Simulation summary

1. SbTeS4 (space group P2/m): rev-vdW-DF2 ρ_calc 4.35 g/cm3, energy relative to competing phases 81 meV atom⁻¹, density of states at the Fermi level 0.48 per eV per atom
2. V2Ni7 (space group C2/m): DFT-r2SCAN ρ_calc 8.75 g/cm3, energy relative to competing phases 13 meV atom⁻¹, atomisation energy per atom 4.84 eV per atom, density of states at the Fermi level 0.86 per eV per atom
3. Mg17GaAl11H (space group P1), no spin: DFT-r2SCAN ρ_calc 2.27 g/cm3, atomisation energy per atom 2.47 eV per atom, density of states at the Fermi level 0.317 per eV per atom
4. Ca2Zn6Ga (space group P-3m1): DFT-r2SCAN (remark: elastically unstable) ρ_calc 5.47 g/cm3
5. Y3In5S12 (space group P2_1/m): DFT-r2SCAN ρ_calc 4.51 g/cm3, energy relative to competing phases 11 meV atom⁻¹, atomisation energy per atom 4.36 eV per atom
6. amorphous hafnium strontium yttrium oxynitride (Hf0.52Sr0.39Y0.09O1.406N0.106): r2SCAN+rVV10 (remark: a learned potential made the glass) density d 7.02 g/cm3
7. HfZr2N4 (space group Cm): DFT-r2SCAN ρ_calc 7.355 g/cm3, mean nearest-neighbour (NN) spacing 2.165 Å, lattice parameter a 10.68 Å, b-axis lattice constant 3.230 Å, c lattice constant 5.666 Å, conventional unit-cell parameter β 105.6 degrees
8. Ca2PbO4 (space group Pbam): DFT-r2SCAN ρ_calc 6.04 g/cm3, energy relative to competing phases -41 meV atom⁻¹, atomisation energy per atom 4.98 eV per atom
9. Ti3MnRh4 (space group P4/mmm): DFT-r2SCAN ρ_calc 8.70 g/cm3
10. K2Cu2ThS4 (space group C2/m): r2SCAN+rVV10 ρ_calc 4.61 g/cm3, energy relative to competing phases 0 meV atom⁻¹, atomisation energy per atom 4.61 eV per atom
11. La5Pt2O12 (space group C2/m): r2SCAN+rVV10 ρ_calc 7.29 g/cm3, energy relative to competing phases 0 meV atom⁻¹, atomisation energy per atom 6.32 eV per atom
12. Rb2CuBrCl2I (space group Amm2): DFT-HSE06 (remark: not the ground state) ρ_calc 3.223 g/cm3, mean nearest-neighbour (NN) spacing 2.685 Å, lattice parameter a 4.521 Å, b-axis lattice constant 11.59 Å, c lattice constant 10.07 Å, mean distance between the copper site and the 4 closest atoms 2.412 Å